| compound | method | cell volume V (24 atoms) [Å³] | volume per atom [Å³] |
|---|---|---|---|
| tetragonal dibarium magnesium disilicate | DFT-PBEsol | 361.7 | 15.07 |